Calculated properties

1. skutterudite CoP3, Co–P antisite pair, charge: 0: r²SCAN E_f (close antisite pair) 4.88 eV
2. LaSc5Zn4 (P4/mmm), La and Sc on each other's sites, charge: 0: r²SCAN E_f (close antisite pair) 0.09 eV
3. Ni3In2Se2 (R-3m), In and Ni on each other's sites, charge: 0: r²SCAN (remark: ends as another defect, in which an exchanged atom lies far from the site that it was given) E_f (close antisite pair) 2.95 eV